At the r2SCAN+rVV10 level, Y₄Bi₃Te (I4/mmm, #139) shows a reflectivity (450 nm) of 39 %, a reflectivity (550 nm) of 39 %, a reflectivity (633 nm) of 37 % and a reflectivity (650 nm) of 37 %.
At the r²SCAN level, CaAu₄In₂Al (R3̄m, #166) shows a reflectivity (450 nm) of 74 %, a reflectivity (550 nm) of 72 %, a reflectivity (633 nm) of 72 % and a reflectivity (650 nm) of 71 %.
At the r²SCAN level, CaY₂Cu₂Al₇ (R3̄m, #166) shows a reflectivity (450 nm) of 58 %, a reflectivity (550 nm) of 60 %, a reflectivity (633 nm) of 59 % and a reflectivity (650 nm) of 60 %.
At the r²SCAN level, Sr₂Pt₇GaP₃ (I4̄m2, #119) shows a reflectivity (450 nm) of 45 %, a reflectivity (550 nm) of 50 %, a reflectivity (633 nm) of 56 % and a reflectivity (650 nm) of 57 %.
According to r²SCAN, La2MgP2 (P4/mbm) has a reflectivity (450 nm) of 36 %, a reflectivity (550 nm) of 41 %, a reflectivity (633 nm) of 48 % and a reflectivity (650 nm) of 48 %.
At the r²SCAN level, Y₂RhAl₄Ge₂ (I4/mmm, #139) shows a reflectivity (450 nm) of 46 %, a reflectivity (550 nm) of 44 %, a reflectivity (633 nm) of 43 % and a reflectivity (650 nm) of 43 %.
At the r²SCAN level, Ti₂Rh₅Sn (Pbam, #55) shows a reflectivity (450 nm) of 64 %, a reflectivity (550 nm) of 61 %, a reflectivity (633 nm) of 60 % and a reflectivity (650 nm) of 60 %.
At the r²SCAN level, CaLaGa₂ (Fm3̄m, #225) shows a reflectivity (450 nm) of 70 %, a reflectivity (550 nm) of 68 %, a reflectivity (633 nm) of 59 % and a reflectivity (650 nm) of 58 %.
According to r²SCAN, Y₂NiGe₄ (Amm2, #38) has a reflectivity (450 nm) of 48 %, a reflectivity (550 nm) of 51 %, a reflectivity (633 nm) of 50 % and a reflectivity (650 nm) of 50 %.
According to r²SCAN, Co₃Ni (P6₃/mmc, #194) has a reflectivity (450 nm) of 68 %, a reflectivity (550 nm) of 71 %, a reflectivity (633 nm) of 70 % and a reflectivity (650 nm) of 69 %.
At the r²SCAN level, Y₂Pd₅Ga₅ (Pmmm, #47) shows a reflectivity (450 nm) of 43 %, a reflectivity (550 nm) of 44 %, a reflectivity (633 nm) of 57 % and a reflectivity (650 nm) of 59 %.
According to r2SCAN+rVV10, Ba₃Pt₂As₄ (C2/m, #12) has a reflectivity (450 nm) of 40 %, a reflectivity (550 nm) of 41 %, a reflectivity (633 nm) of 44 % and a reflectivity (650 nm) of 44 %.
According to r²SCAN, Ba2Pd6GaAs (R-3m) has a reflectivity (450 nm) of 51 %, a reflectivity (550 nm) of 49 %, a reflectivity (633 nm) of 47 % and a reflectivity (650 nm) of 48 %.
According to r²SCAN, VMnCoRu (F4̄3m, #216) has a reflectivity (450 nm) of 68 %, a reflectivity (550 nm) of 68 %, a reflectivity (633 nm) of 61 % and a reflectivity (650 nm) of 60 %.
According to r²SCAN, Ba₂CuAu₃As₄ (P4̄m2, #115) has a reflectivity (450 nm) of 43 %, a reflectivity (550 nm) of 42 %, a reflectivity (633 nm) of 41 % and a reflectivity (650 nm) of 39 %.
At the r²SCAN level, Pd₃CuAu₁₂ (P4/mmm, #123) shows a reflectivity (450 nm) of 53 %, a reflectivity (550 nm) of 54 %, a reflectivity (633 nm) of 61 % and a reflectivity (650 nm) of 63 %.
At the r²SCAN level, AcSnH (Cmcm, #63) shows a reflectivity (450 nm) of 45 %, a reflectivity (550 nm) of 42 %, a reflectivity (633 nm) of 43 % and a reflectivity (650 nm) of 43 %.
According to r²SCAN, Hf4Ga2CN (P-3m1) has a reflectivity (450 nm) of 52 %, a reflectivity (550 nm) of 52 %, a reflectivity (633 nm) of 51 % and a reflectivity (650 nm) of 52 %.
According to r²SCAN, Sr₂PdGa₃Al₄ (P4̄m2, #115) has a reflectivity (450 nm) of 57 %, a reflectivity (550 nm) of 57 %, a reflectivity (633 nm) of 51 % and a reflectivity (650 nm) of 50 %.
According to r²SCAN, Rh₃Pt₄Cu₂ (C2/m, #12) has a reflectivity (450 nm) of 70 %, a reflectivity (550 nm) of 75 %, a reflectivity (633 nm) of 76 % and a reflectivity (650 nm) of 77 %.
According to r²SCAN, BaCa₂Au₃ (Cmmm, #65) has a reflectivity (450 nm) of 28 %, a reflectivity (550 nm) of 36 %, a reflectivity (633 nm) of 56 % and a reflectivity (650 nm) of 59 %.
According to r²SCAN, La₅AgAl₄ (P4/mmm, #123) has a reflectivity (450 nm) of 65 %, a reflectivity (550 nm) of 56 %, a reflectivity (633 nm) of 62 % and a reflectivity (650 nm) of 62 %.
At the r²SCAN level, LaMg₄Ni₂ (Cmmm, #65) shows a reflectivity (450 nm) of 67 %, a reflectivity (550 nm) of 66 %, a reflectivity (633 nm) of 67 % and a reflectivity (650 nm) of 67 %.
At the r²SCAN level, PuNi3-type YIr₃ shows a reflectivity (450 nm) of 58 %, a reflectivity (550 nm) of 62 %, a reflectivity (633 nm) of 66 % and a reflectivity (650 nm) of 66 %.
At the r²SCAN level, La₃NiC₄ (C2/m, #12) shows a reflectivity (450 nm) of 36 %, a reflectivity (550 nm) of 45 %, a reflectivity (633 nm) of 54 % and a reflectivity (650 nm) of 54 %.
According to r²SCAN, Ba₂Ag₂Al (C2/c, #15) has a reflectivity (450 nm) of 49 %, a reflectivity (550 nm) of 63 %, a reflectivity (633 nm) of 64 % and a reflectivity (650 nm) of 64 %.
According to r²SCAN, PtIn (P6₃/mmc, #194) has a reflectivity (450 nm) of 47 %, a reflectivity (550 nm) of 53 %, a reflectivity (633 nm) of 57 % and a reflectivity (650 nm) of 58 %.
According to r²SCAN, TiCuSn2 (P4/nmm) has a reflectivity (450 nm) of 55 %, a reflectivity (550 nm) of 57 %, a reflectivity (633 nm) of 58 % and a reflectivity (650 nm) of 58 %.
At the r²SCAN level, YZr2InN (P4/mmm) shows a reflectivity (450 nm) of 57 %, a reflectivity (550 nm) of 56 %, a reflectivity (633 nm) of 50 % and a reflectivity (650 nm) of 50 %.
According to r²SCAN, Ti₂Ga (P6₃/mmc, #194) has a reflectivity (450 nm) of 51 %, a reflectivity (550 nm) of 52 %, a reflectivity (633 nm) of 56 % and a reflectivity (650 nm) of 56 %.
At the r²SCAN level, YScRuIr (F4̄3m, #216) shows a reflectivity (450 nm) of 36 %, a reflectivity (550 nm) of 40 %, a reflectivity (633 nm) of 54 % and a reflectivity (650 nm) of 56 %.
At the r2SCAN+rVV10 level, La₄BiTe₇ (P4̄m2, #115) shows a reflectivity (450 nm) of 34 %, a reflectivity (550 nm) of 28 %, a reflectivity (633 nm) of 26 % and a reflectivity (650 nm) of 25 %.